First-principles data

Ca$_{2}$Mg$_{5}$Ag$_{4}$ (Fmmm) was studied in r²SCAN, where its hyperbolic spectral bandwidth Δ(ħω) equals 0.00 eV and its mean imaginary part of the interband dielectric function from 800 to 2500 nm equals 36.